DFT results

DFT (PBE) gives NaBiO2 (C2/c) a cell volume V of 257.5 Å³ and a number of atoms in the cell of 16.
optB88-vdW gives ZrNbTi2Si4 (Cmmm) a cell volume V of 259.8 Å³ and a number of atoms in the cell of 16.
r2SCAN meta-GGA gives ZrV2O5 (Cmcm) a cell volume V (Z = 4) of 393.3 Å³ and a volume per atom of 12.29 Å³.
r2SCAN+rVV10 predicts that Ni3TaSe4 (P-43m) has a cell volume V of 163.4 Å³ and a number of formula units Z of 1.
r2SCAN meta-GGA predicts that GeSi2 (P3m1) has a cell volume V of 125.4 Å³ and a number of atoms in the cell of 6.
r2SCAN+rVV10 gives C24H26N4 (P-1) a cell volume V of 483.8 Å³, a number of formula units Z of 1 and a volume per atom of 8.960 Å³.
r2SCAN meta-GGA predicts that BaAl2O4 (barium monoaluminate) (R3) has a cell volume V (hexagonal axes, Z = 3) of 334.5 Å³.
r2SCAN-L gives AlB2-type titanium diboride (P6/mmm) a cell volume V (3 atoms) of 25.56 Å³.
r2SCAN meta-GGA predicts that Hf5TaC4 (C2/m) has a cell volume V (Z = 2) of 288.6 Å³ and a volume per atom of 14.43 Å³.
r2SCAN+rVV10 gives CeTh2O6 (Immm) a cell volume V (Z = 2) of 254.3 Å³.
CAM-B3LYP predicts that Na2MgCoF6 (R3) has a cell volume V (hexagonal axes) of 350.9 Å³ and a number of atoms in the cell of 30.
r2SCAN meta-GGA predicts that Sc3SeTe2 (Immm) has a cell volume V (Z = 2) of 286.6 Å³.
r2SCAN meta-GGA gives PbAl2O4 (lead aluminate) (Amm2) a cell volume V (Z = 4) of 378.0 Å³.
HSE06 hybrid DFT predicts that BaFeCoP2 (I-4m2) has a cell volume V (Z = 2) of 172.6 Å³.
DFT (PBEsol) gives ordered Cd0.4Hg0.4Zn0.2Se (I-4m2) a cell volume V (20 atoms) of 543.5 Å³ and a volume per atom of 27.17 Å³.
PET-MAD-S 1.6 (machine-learned potential) predicts that In2GaAs3 (P6_3mc) has a cell volume V (Z = 2) of 319.2 Å³.
r2SCAN meta-GGA predicts that Ba2Nb2O7 (Cmcm) has a cell volume V of 645.9 Å³ and a number of atoms in the cell of 44.
DFT (PBEsol) predicts that BaSrB2S5 (P1) has a cell volume V (9 atoms) of 233.1 Å³ and a volume per atom of 25.90 Å³.
r2SCAN meta-GGA gives MgGeN2 (magnesium germanium nitride) (R-3m) a cell volume V (hexagonal axes) of 112.9 Å³, a number of formula units Z of 3 and a volume per atom of 9.410 Å³.
r2SCAN meta-GGA gives SrNiIn (Pnma) a cell volume V (Z = 4) of 278.4 Å³.
MACE-MPA-0 (machine-learned potential) gives Ba2AlSbO6 (Fm-3m) a cell volume V of 526.3 Å³ and a number of atoms in the cell of 40.
PET-MAD-S 1.6 (machine-learned potential) predicts that cubic barium calcium tungstate has a cell volume V of 592.6 Å³ and a number of formula units Z of 4.
DFT (PBEsol) predicts that Ti2PdSn (Fm-3m) has a cell volume V of 271.8 Å³ and a number of formula units Z of 4.
r2SCAN+U predicts that Ba2Cu2RhO6 (C2/m) has a cell volume V (22 atoms) of 312.4 Å³ and a volume per atom of 14.20 Å³.